DFT results

We ran r²SCAN on TiW₃ (Immm) and found that its bulk modulus is 256 GPa.